Computed values

When ScTiRh2 (P4/mmm) is calculated with r²SCAN, the spectral width of the indefinite-permittivity range is 0.00 eV and the avg. Im ε_inter for λ from 800 to 2500 nm is 30.

We ran r²SCAN on tetragonal AlFeCu2 (P4/mmm) and found that its spectral width of the indefinite-permittivity range is 0.00 eV and its avg. Im ε_inter for λ from 800 to 2500 nm is 37.